Computed values

crystal	space group	theory	net magnetic moment μ [μB per atom]
FrFeF$_6$	R$\bar{3}$m	PBEsol+SOC	0.37